compound & space group & functional & result \\
\hline
rhombohedral Bi3RhZrIr3O14 & R-3m & r²SCAN & unit cell volume (hexagonal axes) 801.2 Å³; number of atoms in the cell 66 \\
tetragonal PbAl2S4 & I422 & PET-OMat-S (machine-learned potential) & unit cell volume 332.1 Å³; number of atoms in the cell 14; volume per atom 23.72 Å³ \\